Task: estimate the vdW-DF-C09 result for Ca₃NbVO₈ (space group Cm, #8) (remark: doubtful: the cell and its end members may not have kept one structure).
Answer: energy relative to the composition-weighted average of Ca₃V₂O₈ and Ca₃Nb₂O₈ in their C2/m forms 13.69 meV/atom